First-principles data

Crystal & Space group & Case & Theory & Remark & Result \\
\hline
Cs3LaY2S6 & C2/m & - & DFT (r2SCAN) & - & r2SCAN gap without the coupling 2.62 eV \\
NiB12 & R-3m & - & DFT (r2SCAN) & - & formation energy 0.10 eV per atom \\
Sr(NO3)2 & Pa-3 & electron carriers & HSE06 with spin–orbit coupling & The electrons are so heavy that they may hop rather than move in bands, which the calculation assumes & highest power factor over relaxation time (300 K) 6.8 ×10¹⁰ W/(m K² s); highest power factor over relaxation time (600 K) 5.4 ×10¹⁰ W/(m K² s); highest power factor over relaxation time (900 K) 4.8 ×10¹⁰ W/(m K² s) \\
Ce2HfTiN5 & Cmc21 & - & DFT (r2SCAN) & - & states at Fermi level with spin-orbit coupling 0.52 per eV per atom \\
Ga5AlP2Sb4 & C2 & - & OFR2 & - & electron effective mass 0.06 electron masses \\
HgAs & R-3m & - & r2SCAN+rVV10 shifted to the HSE06 gap & - & refractive index at long wavelengths 4.05; electronic permittivity 16.4; refractive index at 589 nm 4.16; birefringence at long wavelengths 0.074; birefringence at 589 nm 0.079; onset of direct absorption at 1 per μm 0.91 eV \\
SnSi5C6 & P3m1 & - & PET-OMat-S+D3(BJ) (machine-learned potential) & - & lowest optical phonon at the zone centre (negative if imaginary) 94.80 cm⁻¹; mean lattice thermal conductivity at 300 K 139.0 W/(m K); lattice thermal conductivity across the c axis at 300 K 179.8 W/(m K); lattice thermal conductivity along the c axis at 300 K 57.33 W/(m K); mean lattice thermal conductivity at 300 K with a single isotope of each element 170.9 W/(m K) \\
Mg2ZnO3 & P-3m1 & - & hybrid DFT (HSE06) & - & theoretical least direct gap 5.08 eV; density 4.75 g/cm³; energy above competing phases 43 meV/atom \\
CaV3O5 & P21/m & - & r2SCAN+U & - & distance to the next valence band of its spin 0.00 eV \\
Ca3MoO6 & R-3 & evaluated at temperature T = 600 K & DFT (r2SCAN) & - & lattice thermal conductivity 3.4 W/(m K); isotopically pure lattice thermal conductivity 3.4 W/(m K); lattice thermal conductivity in 100 nm grains 2.7 W/(m K); lattice thermal diffusivity 1.2 mm²/s; isochoric heat capacity 2.80 MJ/(m³ K); heat capacity weighted anharmonic linewidth percent of frequency 4.5 \\
Tl3Bi2MnTe6 & C2/m & - & hybrid DFT (HSE06) & - & theoretical band gap 0.00 eV \\
FeNi15Cu4 & P4/mmm & - & DFT (r2SCAN) & - & site moments (Fe) 3.13 μB \\